Calculated properties

Ni4O8Tl (I4/m) by DFT-r2SCAN → magnetic moment 1.00 μB/formula unit
NiRh2 (P-3m1) by WC → net magnetic moment 0.50 μB/formula unit
Br2GeLa2 (R-3m) by r²SCAN+rVV10 → net magnetic moment 0.00 μB per formula unit
AsPSiZn (I212121) by DFT-HSE06 → total moment μ_tot 0.00 μB per formula unit
B2KRh3 (P6/mmm) by DFT-r2SCAN → total magnetic moment per formula unit 0.00 μB
scandium aluminate perovskite by DFT-HSE06 → net moment per formula unit 0.00 μB
langasite-type SNGS by DFT-HSE06 → net moment 0.00 μB/formula unit
Al4Li4Si3 (Immm) by DFT-PBEsol → total spin moment 0.00 μB/formula unit
CdMnCl6 (R-3m) by r²SCAN+U+rVV10 → net magnetic moment 0.00 μB/formula unit
La5O2NS4 (C2/m) by DFT-r2SCAN → net moment per formula unit 0.00 μB
GdNi (Cmcm) by DFT-r2SCAN → net magnetisation per formula unit 7.4 μ_B
Sc2Ge2O7 (Fd-3m) by PBE0 → net moment per formula unit 0.00 μB
Cs2HIO (P21/m) by r²SCAN+rVV10 → magnetic moment per formula unit 0.00 μB
B2O5Th (Pnc2) by DFT-HSE06 → total magnetic moment 0.00 μB/formula unit
Zr2CS2 (P-3m1) by DFT-r2SCAN → total magnetic moment per formula unit 0.00 μB
Co5Ni4Pd (P3m1) by DFT-PBEsol (remark: another spin order may be lower) → magnetic moment per formula unit 11.30 μB
LiAlF4 (F-43m) by DFT-HSE06 → net moment per formula unit 0.00 μB
CdB26N26 (P321) by r²SCAN+D4 → magnetic moment 0.00 μB/formula unit
beta-gallium selenide (P63/mmc) by optB86b-vdW → total spin moment 0.00 μB per formula unit
O6Pb2SbY (C2/c) by DFT-r2SCAN → magnetic moment 0.00 μB/formula unit
Co6IrNi (P-6m2) by DFT-r2SCAN (remark: another spin order may be lower) → total moment μ_tot 12.18 μB per formula unit
PrRu2Si2 (I4/mmm) by PBE+SOC (remark: other calculations of this phase find no net moment) → magnetic moment per formula unit 2.09 μB
Cr2O5Ti (Cmcm) by r²SCAN+U → net magnetisation per formula unit 6.0 μ_B
L10 CoPt by WC → net moment per formula unit 2.22 μB
InW2N5 (P42/mnm) by DFT-r2SCAN → total magnetic moment 0.00 μB per formula unit
CdCuTe3Zn (P-3m1) by r²SCAN+rVV10 → total moment μ_tot 0.00 μB per formula unit
C2FeN2Pd (R-3m) by DFT-r2SCAN → magnetic moment per formula unit 0.00 μB
CdCu2O4Sn (P-3m1) by DFT-PBEsol (remark: doubtful; another spin order may be lower) → total spin moment per formula unit 0.60 μB
AuIn4Na (Cmcm) by DFT-r2SCAN → net moment 0.00 μB/formula unit
RbMn2CrO6 (C2/m) by DFT-r2SCAN → magnetic moment 0.00 μB/formula unit
HIO3 (P212121) by r²SCAN+D4 → total magnetic moment per formula unit 0.00 μB
Li6Si2O7 (P-421m) by DFT-r2SCAN → total spin moment per formula unit 0.00 μB